Simulation summary

Co1 Pd2 (Pnma, orthorhombic) by r2SCAN => cell volume per atom 13.9 Å³ per atom
As2 Li1 Na1 Zn2 (I4̄2d, tetragonal) by r2SCAN => cell volume per atom 18.8 Å³ per atom
Ba1 Cl1 I3 Sr1 (R3m, rhombohedral) by PBEsol => cell volume per atom 40.3 Å³ per atom
Ag1 Cr1 S4 Ti1 (Cm, monoclinic) by r2SCAN => cell volume per atom 18.9 Å³ per atom